Calculated properties

BiF3 (bismuth fluoride) [Cmcm] by TASK → calculated band gap 6.6 eV